With HSE06+SOC, we obtain for electrons as charge carriers in 2H-zinc selenide a Seebeck coefficient S at T = 900 K and doping concentration 1e+18 cm⁻³ of -385 μV K⁻¹, a Seebeck coefficient S at T = 900 K and doping concentration 1e+19 cm⁻³ of -198 μV K⁻¹ and a Seebeck coefficient S at T = 900 K and doping concentration 1e+20 cm⁻³ of -66 μV K⁻¹.

With r2SCAN+SOC, we obtain for p-type conduction in Ag2BeSe4Sn (No. 121) (remark: The undoped crystal's own electrons and holes change the coefficient by 10 μV/K or more up to 10¹⁸ per cm³ at 300 K, up to 10¹⁹ at 600 K and up to 10²⁰ at 900 K, and the second set's often at heavier doping and lower temperature too. Those values, of which some even have their sign reversed, hang on the gap, and on giving electrons and holes the same relaxation time. r2SCAN usually makes a gap too narrow. HSE06 gives these bands a gap of 0.64 eV) a Seebeck coefficient S at T = 900 K and doping concentration 1e+18 cm⁻³ of -94 μV K⁻¹, a Seebeck coefficient S at T = 900 K and doping concentration 1e+19 cm⁻³ of -45 μV K⁻¹, a Seebeck coefficient S at T = 900 K and doping concentration 1e+20 cm⁻³ of 246 μV K⁻¹ and a Seebeck coefficient S at T = 900 K and doping concentration 1e+21 cm⁻³ of 156 μV K⁻¹.